DFT results

When Sc2Ni2Zn [C2/c] is calculated with DFT (r2SCAN), the elastic constant (C44) is 24.2 GPa, the elastic constant (C55) is 41.7 GPa, the elastic constant (C66) is 35.7 GPa, the elastic constant (C15) is -17.7 GPa, the elastic constant (C25) is 10.4 GPa and the elastic constant (C35) is 1.3 GPa.
We ran DFT (r2SCAN) on La2S6O21 [P-1, No. 2] and found that its elastic constant (C44) is 24.4 GPa, its elastic constant (C55) is 19.5 GPa, its elastic constant (C66) is 20.2 GPa, its elastic constant (C14) is 0.9 GPa, its elastic constant (C15) is -3.7 GPa and its elastic constant (C16) is -1.6 GPa.
We ran r2SCAN+U on Ca2SnVO6 [P21/c, No. 14] and found that its elastic constant (C46) is 5.1 GPa.
When TiNi6In [P4/mmm, No. 123] is calculated with DFT (r2SCAN), the elastic constant (C11) is 263 GPa, the elastic constant (C12) is 158 GPa, the elastic constant (C13) is 158 GPa, the elastic constant (C33) is 257 GPa, the elastic constant (C44) is 119 GPa and the elastic constant (C66) is 124 GPa.
When In2WO6 [P212121, No. 19] is calculated with DFT (r2SCAN), the elastic constant (C44) is 71.2 GPa, the elastic constant (C55) is 54.1 GPa and the elastic constant (C66) is 58.2 GPa.
We ran DFT (r2SCAN) on Na2RuO3 [C2/c, No. 15] and found that its elastic constant (C11) is 224 GPa, its elastic constant (C12) is 72.5 GPa, its elastic constant (C13) is 55.3 GPa, its elastic constant (C22) is 235 GPa, its elastic constant (C23) is 49.8 GPa and its elastic constant (C33) is 166 GPa.
We ran DFT (r2SCAN) on BaSrIr2 [Amm2, No. 38] and found that its elastic constant (C11) is 181 GPa, its elastic constant (C12) is 30.2 GPa, its elastic constant (C13) is 43.2 GPa, its elastic constant (C22) is 84.9 GPa, its elastic constant (C23) is 38.7 GPa and its elastic constant (C33) is 60.4 GPa.
We ran r2SCAN+rVV10 on La2Ge2Bi [Cmmm] and found that its elastic constant (C44) is 9.6 GPa, its elastic constant (C55) is 50.7 GPa and its elastic constant (C66) is 5.4 GPa.